DFT results

- MgSiTeO6 (space group P-31c), at 300 K: r²SCAN phonon frequency below which 50% of the heat is carried 92 cm⁻¹, phonon frequency below which 90% of the heat is carried 196 cm⁻¹
- Al2Ag2Sr (space group I4/mmm, #139): r²SCAN lattice parameter a 4.378 Å, lattice constant c 11.54 Å, ρ 5.364 g cm⁻³, nearest-neighbor distance averaged over all atoms 2.787 Å, separation of the closest pair of atoms 2.632 Å
- ZnNi6Fe5 (space group Immm, #71): r2SCAN + SOC magnetic hardness parameter 0.38, upper bound on (BH)_max 403 kJ/m³, net spin magnetization 1.58 T
- Ge3As2Te6 (space group R3m): r2SCAN+rVV10 (remark: may be too low, without LO-TO splitting) maximum phonon wavenumber 203 cm⁻¹
- LaAcCuO4 (space group I4mm): r2SCAN+U volume per atom 14.1 Å3/atom
- MgIrAgIn (space group F-43m): MACE-MPA-0 (machine-learned potential) lowest optical phonon frequency at Γ (imaginary shown as negative) 88.53 cm⁻¹
- CuMgS2O8 (space group P21/c, #14): r²SCAN stiffness matrix element C11 111 GPa, stiffness matrix element C12 64.6 GPa, stiffness matrix element C13 33.3 GPa, stiffness matrix element C22 168 GPa, stiffness matrix element C23 49.0 GPa, stiffness matrix element C33 103 GPa
- Zn4Cu3Pd (space group P4/mmm, #123): r²SCAN bulk resistivity times mean free path along the axis where the product is largest 8.35 ×10⁻¹⁶ Ω m²
- Sr2Cu3O5 (space group Cmmm), Cu 2p3/2 core level: HSE binding energy relative to the valence band maximum 929.75 eV
- Cu2SbTe3 (space group Cc, #9), (010) facet, 14.7 Å film: HSE E_vac − EF 5.27 eV
- Sc2Cu2SO3 (space group Cm, #8): GGA-PBEsol lowest optical phonon frequency at Γ (imaginary shown as negative) 70.70 cm⁻¹
- La3AlVS7 (space group P63): r²SCAN magnetic moment 0.00 Bohr magnetons per atom